First-principles data

C₅₁H₃₃Cl₃O₄S₄ in P1, #1; r²SCAN+D3(BJ) (remark: doubtful: the cell isn't fully relaxed); volume of the unit cell: 1010 Å³; number of atoms in the cell: 95; volume per atom: 10.63 Å³
NbTi₂Si₂ in P4/mbm, #127; HSE12; volume of the unit cell (10 atoms): 151.0 Å³